Calculated properties

We ran DFT-r2SCAN on Rh₂Cd₅ (Pbam, no. 55) and found that its cell volume V (Z = 2) is 264.3 Å³ and its volume per atom is 18.88 Å³. We ran LAK on cubic BaTiO3 (Pm-3m) and found that its conventional cell volume is 66.11 Å³ and its number of atoms in the cell is 5.